We ran DFT-r2SCAN on monoclinic Ga2S3 [Cc] and found that its unit cell volume is 436.8 Å³ and its number of atoms in the cell is 20.
When P2O3 [P21] is calculated with HSE06+D3, the unit cell volume is 711.0 Å³, the number of formula units Z is 10 and the volume per atom is 14.22 Å³.
We ran PET-OMat-S+D3(BJ) (machine-learned potential) on Sb2SeTe2 [P2/m] and found that its unit cell volume (10 atoms) is 298.4 Å³.
We ran DFT-HSE06 on NbLaNaKO5 [P4/nmm] and found that its unit cell volume (Z = 2) is 278.6 Å³ and its volume per atom is 15.48 Å³.
When Si2O2NF [P21] is calculated with optB86b-vdW, the unit cell volume (Z = 2) is 149.5 Å³.
We ran DFT-PBEsol on AuPd3Sc4 [Pm] and found that its unit cell volume is 147.6 Å³, its number of formula units Z is 1 and its volume per atom is 18.45 Å³.
We ran DFT-PBEsol on Ti3HfMn4 [Fmmm] and found that its unit cell volume is 862.0 Å³ and its number of atoms in the cell is 64.
We ran DFT-PBEsol on WVO2 [R-3m] and found that its unit cell volume (hexagonal axes, 12 atoms) is 125.3 Å³.
When CaKSiB7 [Pmc21] is calculated with DFT-r2SCAN, the unit cell volume is 242.2 Å³ and the number of atoms in the cell is 20.
When VHfO4 [I-4m2] is calculated with DFT-PBEsol, the unit cell volume (12 atoms) is 148.6 Å³.
When In2ZnSe4 [Fd-3m] is calculated with PET-OMat-S (machine-learned potential), the unit cell volume (Z = 8) is 1447 Å³.
When La2ScAlS6 [P21/c] is calculated with DFT-r2SCAN, the unit cell volume is 434.8 Å³, the number of atoms in the cell is 20 and the volume per atom is 21.74 Å³.
When ZnHfGe [P4/nmm] is calculated with DFT-r2SCAN, the unit cell volume (6 atoms) is 100.7 Å³.
We ran r²SCAN+rVV10 on AlCs2BSe4 [C2] and found that its unit cell volume (16 atoms) is 500.2 Å³ and its volume per atom is 31.26 Å³.
When FeBi2ScO6 [C2/m] is calculated with vdW-DF-cx, the unit cell volume (20 atoms) is 250.7 Å³.
We ran DFT-HSE06 on Ba2SrIn2As3P [Cm] and found that its unit cell volume (18 atoms) is 535.9 Å³ and its volume per atom is 29.77 Å³.
We ran DFT-r2SCAN on Ni6Pt5PdFe2Mn2 [Fmm2] and found that its unit cell volume is 835.8 Å³ and its number of atoms in the cell is 64.
We ran DFT-PBEsol on Nb2PbO6 [Pmma] and found that its unit cell volume is 255.9 Å³ and its number of atoms in the cell is 18.
When Cu3Pt4 [R-3m] is calculated with DFT-r2SCAN, the unit cell volume (hexagonal axes, 21 atoms) is 291.3 Å³.
We ran DFT-PBEsol on PdLi2C2 [P-3m1] and found that its unit cell volume (5 atoms) is 64.36 Å³.
When FrCs2I3Br6 [C2/m] is calculated with DFT-r2SCAN, the unit cell volume (Z = 2) is 989.3 Å³ and the volume per atom is 41.22 Å³.
When MgGeN2 [Ima2] is calculated with PET-OMat-S (machine-learned potential), the unit cell volume (Z = 4) is 220.9 Å³ and the volume per atom is 13.81 Å³.
When IrRh3 [Pmm2] is calculated with PET-OMat-S (machine-learned potential), the unit cell volume (4 atoms) is 56.85 Å³ and the volume per atom is 14.21 Å³.
We ran r²SCAN+U on CrCuO3 [P-1] and found that its unit cell volume is 100.8 Å³, its number of atoms in the cell is 10 and its volume per atom is 10.08 Å³.
When Al3O7P [R3m] is calculated with DFT-r2SCAN, the unit cell volume (hexagonal axes) is 334.3 Å³, the number of atoms in the cell is 33 and the volume per atom is 10.13 Å³.
We ran DFT-r2SCAN on InCu4 [Imma] and found that its unit cell volume (20 atoms) is 268.7 Å³.
We ran DFT-HSE06 on Hg4Mg3Se2Te5 [R3m] and found that its unit cell volume (hexagonal axes, 42 atoms) is 1366 Å³.
When InGeSbI6 [P312] is calculated with DFT-r2SCAN, the unit cell volume (9 atoms) is 387.1 Å³.
When Li4Mn4CN2S [P4/mmm] is calculated with DFT-r2SCAN, the unit cell volume is 137.5 Å³ and the number of formula units Z is 1.
We ran PET-OMAD-S (machine-learned potential) on W3Ta2MoAl2 [Pm] and found that its unit cell volume is 125.7 Å³ and its number of formula units Z is 1.
When moissanite-6H (SiC) is calculated with TPSS, the unit cell volume is 124.7 Å³ and the number of formula units Z is 6.
We ran DFT-PBEsol on In2Ru8NbSc5 [P2/m] and found that its unit cell volume is 253.6 Å³ and its number of atoms in the cell is 16.